With r²SCAN+rVV10, we obtain for Y6BiSe5 (C2/m) a hull distance of 17 meV atom⁻¹, an energy of cohesion of 5.38 eV atom⁻¹, a N(E_F) of 0.42 per eV per atom, a γ_bare of 11.9 mJ/(mol K²), a ρ of 6.33 g/cm^3 and an E_form (SOC) of -1.869 eV atom⁻¹.